Computed values

Calculations on orthorhombic La<sub>2</sub>PtSn<sub>3</sub> intermetallic (Imm2, orthorhombic) with r²SCAN yield a unit-cell volume of 339.1 Å³ and a number of atoms in the cell of 12.
Calculations on Zn3Al2SnO8 (Cm) with GGA-PBEsol yield a unit-cell volume of 300.3 Å³ and a number of atoms in the cell of 28.